First-principles data

When the (C$_{O}$ + W$_{In}$) complex in bixbyite In$_2$O$_3$ (Ia$\bar{3}$) is calculated with HSE06 (remark: C_O–W_In(+6) has rearranged away from the named sites; the host may rearrange around C_O–W_In(+6); C_O–W_In(+6) may not be converged; a level of C_O–W_In may be missing), the spin magnetic moment in the +6 charge state is 1 μB.